{"formula": "Cl8 Li1 Pu2", "sg": "#12", "xc": "r2SCAN+rVV10", "Pu 6d partial density of states at the Fermi level per eV per Pu atom": 0.012, "Pu 5f partial density of states at the Fermi level per eV per Pu atom": 2.53, "Cl 3p partial density of states at the Fermi level per eV per Cl atom": 0.063}
{"formula": "Ba2 O5 W1", "sg": "#62", "xc": "DFT-r2SCAN", "vibrational Helmholtz energy A_vib at 50 K [meV per atom]": 56, "vibrational Helmholtz energy A_vib at 100 K [meV per atom]": 52, "vibrational Helmholtz energy A_vib at 200 K [meV per atom]": 38, "vibrational Helmholtz energy A_vib at 298 K [meV per atom]": 15, "vibrational Helmholtz energy A_vib at 600 K [meV per atom]": -93, "vibrational Helmholtz energy A_vib at 1000 K [meV per atom]": -292}